First-principles data

In3Hf in contact with amorphous Al2O3 by r²SCAN (remark: a learned potential made the glass) → work function of the parted electrode 4.036 eV, unrelaxed work of separation 0.663 J/m²
TlV in contact with amorphous HfO2 by r²SCAN (remark: a learned potential made the glass) → work function of the parted electrode 3.69 eV, unrelaxed work of separation 0.576 J/m²
crystalline NbScC2 in contact with amorphous HfSiO4, with 4.5 O/nm² at the interface by r²SCAN (remark: a learned potential made the glass) → work function of the parted electrode 4.610 eV
largely disordered Y3Pd in contact with amorphous ZrO2, with 7 O/nm² at the interface by r²SCAN (remark: a learned potential made the glass) → work function of the parted electrode 3.158 eV
BePd in contact with amorphous ZrO2 by r²SCAN (remark: a learned potential made the glass) → work function of the parted electrode 4.240 eV, unrelaxed work of separation 2.243 J/m²
crystalline TaAlC2 in contact with amorphous HfSiO4, with 7 O/nm² at the interface by r²SCAN (remark: a learned potential made the glass) → work function of the parted electrode 4.995 eV
In3Mo in contact with amorphous Al2O3 by r²SCAN (remark: a learned potential made the glass) → work function of the parted electrode 4.025 eV, unrelaxed work of separation 0.473 J/m²